First-principles data

Task: estimate the DFT (r2SCAN) result for V4SiC2 (space group No. 194).
Answer: total spin moment per formula unit 0.00 μB

Task: estimate the r2SCAN+U result for AgCuO2 (space group P63/mmc).
Answer: total spin moment per formula unit 0.00 μB

Q: What does DFT (r2SCAN) give for Li3SbO4 (space group No. 13)?
A: The total spin moment per formula unit is 0.00 μB.

Q: What does DFT (r2SCAN) give for SrPdPb intermetallic (space group No. 62)?
A: The total spin moment per formula unit is 0.00 μB.